* ScLaZn6 in #123: DFT (PBEsol) cell volume 140.1 Å³, number of formula units Z 1
* Ni10PrGe2 in #129: DFT (PBE) unit-cell volume (Z = 2) 331.5 Å³
* MnBaO2 in #166: DFT (PBE) cell volume (hexagonal axes) 190.8 Å³, number of atoms in the cell 12, volume per atom 15.90 Å³
* Sn2Zn4SeS3Cl8 in #6: r2SCAN+rVV10 cell volume 435.8 Å³, number of atoms in the cell 18